DFT results

We ran PBE on Al1 As3 P1 Sb3 (Pm) and found that its conventional cell volume (Z = 1) is 202.0 Å³.

When Ba1 In1 Sn1 Zn1 (R3m) is calculated with PBEsol, the conventional cell volume (hexagonal axes, 12 atoms) is 348.9 Å³ and the volume per atom is 29.07 Å³.

When cubic ZnTe is calculated with PBEsol+D3(BJ), the conventional cell volume (Z = 4) is 214.4 Å³.

When Ag1 Al2 As1 Se2 (I-4m2) is calculated with PBEsol, the conventional cell volume (12 atoms) is 285.1 Å³ and the volume per atom is 23.76 Å³.

When Al1 O2 Pd1 (P63/mmc) is calculated with optPBE-vdW, the conventional cell volume (8 atoms) is 85.94 Å³.

When Sr2Rh3As2 (C2/m) is calculated with r²SCAN, the conventional cell volume is 291.6 Å³ and the number of formula units Z is 2.

When K2NiF4-type Cs2CdCl4 (I4/mmm) is calculated with PET-OMat-S (machine-learned potential), the conventional cell volume is 496.3 Å³ and the number of atoms in the cell is 14.

We ran r²SCAN on ε-CoSi and found that its conventional cell volume is 84.21 Å³ and its number of formula units Z is 4.

When Bi4 Li1 Nb3 O14 (C2/c) is calculated with r²SCAN, the conventional cell volume (88 atoms) is 1202 Å³ and the volume per atom is 13.66 Å³.

We ran PW91 on Zr3Sn (Fm-3m) and found that its conventional cell volume (Z = 4) is 356.1 Å³.

We ran PET-OMATPES (a learned potential that was trained on r2SCAN), at its own relaxed structure and not DFT's on beta-ThSi2 and found that its conventional cell volume is 61.17 Å³ and its number of atoms in the cell is 3.

When Ca1 Cu3 O12 Sn4 (Im-3) is calculated with r2SCAN+U, the conventional cell volume (40 atoms) is 450.4 Å³.

We ran PBEsol on ordered Ge0.5Si0.5O2 (Pmma) and found that its conventional cell volume is 230.9 Å³ and its number of atoms in the cell is 12.

When Hf2 Ru1 V1 (P4/mmm) is calculated with PBEsol (remark: not the ground state), the conventional cell volume (4 atoms) is 67.07 Å³.

We ran PET-OMat-S (machine-learned potential) on α-CuInSe2 and found that its conventional cell volume (Z = 4) is 405.7 Å³.

When Br6 Hf1 Li2 (P-31m) is calculated with LDA, the conventional cell volume is 219.5 Å³ and the number of atoms in the cell is 9.